Calculated properties

AgMgSb (space group I-4c2); Boltzmann equation in r2SCAN; r2SCAN average phonon linewidth-to-frequency ratio at room temperature 8.0 %